Calculated properties

PBEsol run on cubic Mg₃Tm intermetallic (Pm-3m, #221) finished: conventional cell volume (Z = 1) = 101.4 Å³, volume per atom = 25.35 Å³
rVV10 run on ZrMoSe4 (Cm) finished: volume of the unit cell = 559.8 Å³, number of atoms in the cell = 24
HSE06 run on rhombohedral KTlPb₂Br₆ (potassium thallium lead bromide) (R3, #146) finished: unit cell volume (hexagonal axes) = 1177 Å³, number of atoms in the cell = 30
rigid-ion Morse (force field) run on tetragonal BaCaSn₂O₆ (barium calcium tin oxide) (P4/mmm, #123) finished: cell volume V (10 atoms) = 134.9 Å³, volume per atom = 13.49 Å³
PET-MAD-S 1.6+D3(BJ) (machine-learned potential) run on rhombohedral Lu₂ScInN₄ (lutetium scandium indium nitride) (R3m, #160) finished: unit cell volume (hexagonal axes, 24 atoms) = 296.6 Å³
HSE06 run on orthorhombic Al₂Ga₂PAs₃ (Pmm2, #25) finished: unit cell volume (8 atoms) = 177.5 Å³
PET-OMat-S (machine-learned potential) run on trigonal CdCo₂O₃ (cadmium cobalt oxide) (P3m1, #156) (remark: not the ground state) finished: unit cell volume (6 atoms) = 82.34 Å³
r²SCAN run on tetragonal SmScSi (samarium scandium silicide) (I4/mmm, #139) finished: cell volume V = 285.4 Å³, number of atoms in the cell = 12
r2SCAN+rVV10+SOC run on tetragonal RuCo₂Al₃ intermetallic (P4/mmm, #123) finished: volume of the conventional unit cell = 71.60 Å³, number of formula units Z = 1, volume per atom = 11.93 Å³
r²SCAN run on Cs2ZrS2Cl2 (I4/mmm) finished: volume of the conventional unit cell = 446.9 Å³, number of atoms in the cell = 14, volume per atom = 31.92 Å³
rev-vdW-DF2 run on monoclinic titanium triselenide (P2₁/m, #11) finished: unit-cell volume = 170.7 Å³, number of formula units Z = 2
MACE-MPA-0 (machine-learned potential) run on monoclinic MnCr₂Co₃ intermetallic (C2/m, #12) finished: unit cell volume = 131.2 Å³, number of atoms in the cell = 12, volume per atom = 10.94 Å³
MACE-MPA-0 (machine-learned potential) run on hexagonal Co₃Ta₃Ge₂Si (P-6, #174) finished: unit-cell volume (9 atoms) = 124.3 Å³
PBEsol run on CoPdCu (Imm2) finished: volume of the conventional unit cell = 73.54 Å³, number of atoms in the cell = 6
PBE run on orthorhombic ScIrSn intermetallic (Imm2, #44) finished: unit cell volume (Z = 12) = 690.1 Å³, volume per atom = 19.17 Å³
r²SCAN run on orthorhombic Au₅PdSn₂ intermetallic (Pmm2, #25) finished: volume of the unit cell = 147.8 Å³, number of atoms in the cell = 8